Calculated properties

| compound | symmetry | case | method | remark | result |
|---|---|---|---|---|---|
| CaIn2 | P63/mmc, hexagonal | - | r²SCAN | - | calculated bandgap energy 0.0 eV |
| Y2Rh5Al2Sn | P4/mbm, tetragonal | - | r²SCAN | - | yttrium electric field gradient (Vzz) -5.99 ×10²¹ V/m²; quadrupole asymmetry parameter for yttrium 0.42; aluminum electric field gradient (Vzz) -1.53 ×10²¹ V/m²; quadrupole asymmetry parameter for aluminum 0.06; modulus of the aluminum nuclear quadrupole coupling e²Qq/h 5.43 MHz; frequency of the uppermost Al NQR line 1.63 MHz |
| C12H11ClN4O2 | P-1, triclinic | - | r2SCAN+rVV10 | - | energy separation between the two highest valence bands 0.05 eV |
| MnFe2Co3 | P4/mmm, tetragonal | - | r²SCAN | - | root-mean-square Fermi speed ⟨v_F²⟩^(1/2) 8.26 10⁵ m/s; intraband plasma frequency for a-axis polarisation 4.57 eV; plasma energy along the b direction 4.57 eV; ωp,c 5.04 eV |
| NaCuZrS3 | Cmcm | interstitial H, in the growth that favours it most | r2SCAN with HSE06 band edges | - | E_form at the VBM (q = +1) 0.66 eV; E_form at the VBM (q = -1) 3.16 eV |
| HfPt4Se10 | P-3m1, trigonal | neutral H interstitial, 45-atom cell, from the pure elements | PET-MAD-S 1.6 (machine-learned potential) | doubtful: it includes the strain energy of another functional's geometry | defect formation enthalpy ΔHf 1.0 eV |
| Ag7Zr6F31 | R-3, rhombohedral | - | r²SCAN | - | electron DOS effective mass 0.77 m₀; electron effective density of states (Nc) at room temperature 1.7e+19 cm^-3; energy difference between the first and second conduction bands 0.51 eV; density of states effective mass of holes 28 m₀; Nv at room temperature 3.7e+21 cm^-3; energy separation between the two highest valence bands 0.00 eV |
| YMg4Cu | Cmmm, orthorhombic | - | r²SCAN | - | intrinsic resistivity at 300 K 26 μΩ-cm |